Computed values

Ba2Pt3CuSb4 [P-4m2]; r2SCAN; Cu quadrupolar coupling magnitude 2.77 MHz; maximum copper nuclear quadrupole resonance (NQR) frequency 1.39 MHz
Sr2MgCu4Zn3 [P-4m2]; r2SCAN; Mg quadrupolar coupling magnitude 1.49 MHz; maximum magnesium nuclear quadrupole resonance (NQR) frequency 0.448 MHz